DFT results

Hf2Ti2PdCu (Cmm2), 2 + 2 superlattice
functional: PBEsol+DMFT
largest lasting moment of a d shell in the paramagnet: 0.112 μB
largest instantaneous moment of a d shell: 1.660 μB
mass enhancement of the quasiparticles: 1.093

Ga5NiMn4 (P4/mmm, tetragonal)
functional: PBEsol+DMFT
largest lasting moment of a d shell in the paramagnet: 2.814 μB
largest instantaneous moment of a d shell: 3.154 μB

GaCuHf2 (Fm-3m, cubic), Co atom occupying a Cu lattice site, dopant: Co, 12.5%
functional: PBEsol+DMFT
largest lasting moment of a d shell in the paramagnet: 1.582 μB
largest instantaneous moment of a d shell: 1.862 μB

thallium cobalt trichloride (P63/mmc, hexagonal), (10-10)-plane biaxial strain: -0.8%
functional: PBEsol+DMFT
largest lasting moment of a d shell in the paramagnet: 2.836 μB
largest instantaneous moment of a d shell: 2.866 μB

D019 Fe3Ge
functional: PBEsol+DMFT
largest lasting moment of a d shell in the paramagnet: 1.325 μB
largest instantaneous moment of a d shell: 2.110 μB

MoIrO5 (Amm2, orthorhombic)
functional: PBEsol+DMFT
largest lasting moment of a d shell in the paramagnet: 0.096 μB
largest instantaneous moment of a d shell: 1.582 μB
mass enhancement of the quasiparticles: 1.037

inverse perovskite InTi3N
functional: PBEsol+DMFT
largest lasting moment of a d shell in the paramagnet: 0.249 μB
largest instantaneous moment of a d shell: 1.619 μB
mass enhancement of the quasiparticles: 1.323

SnVSe3Te (Pm, monoclinic), lattice fixed to that of VPtSe3Te
functional: PBEsol+DMFT
largest lasting moment of a d shell in the paramagnet: 1.498 μB
largest instantaneous moment of a d shell: 2.240 μB
mass enhancement of the quasiparticles: 2.326

NiCoLa (P-6m2, hexagonal), neutral H interstitial defect, 24 atoms/cell
functional: PBEsol+DMFT
largest lasting moment of a d shell in the paramagnet: 0.402 μB
largest instantaneous moment of a d shell: 1.491 μB

CuTa2O6 (P-1), Hf substituting for Ta, 1 in 8
functional: PBEsol+DMFT
remark: not the ground state
largest lasting moment of a d shell in the paramagnet: 0.849 μB
largest instantaneous moment of a d shell: 0.944 μB

Al3MnNi2Y3 (P-62m, hexagonal), (0001)-plane biaxial strain: -2.25%
functional: PBEsol+DMFT
largest lasting moment of a d shell in the paramagnet: 2.684 μB
largest instantaneous moment of a d shell: 3.029 μB

chromium diboride (R-3m, rhombohedral), (10-10)-plane biaxial strain: +1.2%
functional: PBEsol+DMFT
largest lasting moment of a d shell in the paramagnet: 0.153 μB
largest instantaneous moment of a d shell: 1.872 μB
mass enhancement of the quasiparticles: 1.225